formula  space group  theory  result
Ag2BaInMg  No. 119  r²SCAN  unit-cell volume 266.1 Å³; number of atoms in the cell 10
cuprite red copper oxide  -  PBEsol  unit-cell volume (6 atoms) 75.80 Å³
GaInPSb  No. 11  PBEsol  unit-cell volume 180.5 Å³; number of formula units Z 2
Ba2SeSr2Te3  No. 65  PBEsol  unit-cell volume (16 atoms) 599.3 Å³
L12 Rh3Ta  -  PBEsol  unit-cell volume (Z = 1) 56.89 Å³; volume per atom 14.22 Å³
Zn2GeSiAs4  I-4  r²SCANh  unit-cell volume (16 atoms) 350.1 Å³
yttrium platinum antimonide (YPtSb)  No. 216  BLYP  unit-cell volume (12 atoms) 306.1 Å³
BiPbSbZn  No. 9  vdW-DF-C09  unit-cell volume (Z = 4) 544.3 Å³
Pd4Te  P-421c  HSE06  unit-cell volume 170.4 Å³; number of atoms in the cell 10
hawleyite (cadmium monosulfide)  -  r²SCAN  unit-cell volume 204.1 Å³; number of formula units Z 4
MgAu2ZnGa  P3m1  r²SCAN  unit-cell volume (5 atoms) 90.95 Å³
diboron trioxide (B2O3)  No. 9  r²SCAN  unit-cell volume 469.2 Å³; number of atoms in the cell 40
CoLu  No. 221  PBEsol  unit-cell volume (Z = 1) 33.03 Å³
Zn  Fm-3m  PBEsol  unit-cell volume (4 atoms) 56.45 Å³
Re2S5SnTe  No. 156  r²SCAN+D3(BJ)  unit-cell volume 184.9 Å³; number of atoms in the cell 9
AgCsTe  No. 63  r²SCAN+rVV10  unit-cell volume 490.0 Å³; number of formula units Z 4; volume per atom 40.83 Å³
AgAuC2Zr4  No. 38  r²SCAN  unit-cell volume 267.7 Å³; number of atoms in the cell 16
In2Mg6N  No. 225  PET-MAD-S 1.6 (machine-learned potential)  unit-cell volume 683.4 Å³; number of atoms in the cell 36; volume per atom 18.98 Å³
CoGaPt  No. 12  MACE-MPA-0 (machine-learned potential)  unit-cell volume (12 atoms) 164.0 Å³
Co6CrFeSi8  No. 146  PBEsol  unit-cell volume (hexagonal axes) 518.1 Å³; number of formula units Z 3
Ge2Si  No. 156  PBEsol  unit-cell volume (Z = 2) 131.6 Å³; volume per atom 21.93 Å³
Ca3Mg2Ni13  No. 166  r²SCAN  unit-cell volume (hexagonal axes, Z = 3) 743.0 Å³
CdO2Zn  No. 123  PBEsol  unit-cell volume (4 atoms) 45.97 Å³
Ba2SnZn2  No. 15  r²SCAN  unit-cell volume (Z = 4) 613.2 Å³; volume per atom 30.66 Å³
AlCrW2O8  P2/c  r²SCAN+U  unit-cell volume 246.7 Å³; number of formula units Z 2
AgCu2Pd3Sn2  No. 6  WC  unit-cell volume 125.4 Å³; number of atoms in the cell 8; volume per atom 15.68 Å³
AuHf2  No. 139  PBE  unit-cell volume (Z = 2) 123.2 Å³
AlGaTe2  No. 8  PET-MAD-S 1.6+D3(BJ) (machine-learned potential)  unit-cell volume (24 atoms) 743.1 Å³
AgCd2O6W  No. 12  r²SCAN  unit-cell volume (Z = 2) 261.0 Å³
vanadium(IV) oxide (VO2)  No. 63  PET-OMat-S (machine-learned potential)  unit-cell volume (Z = 8) 302.7 Å³; volume per atom 12.61 Å³
Sc6PtCu5  Cmmm  r²SCAN  unit-cell volume (24 atoms) 409.7 Å³; volume per atom 17.07 Å³
BiCd2Cl  No. 187  PBE  unit-cell volume (Z = 1) 133.1 Å³; volume per atom 33.26 Å³